formula & symmetry & method & cell volume [Å³] & number of atoms in the cell \\
\hline
SrMg2Hg6 & Immm & DFT (PBEsol) & 428.9 & 18 \\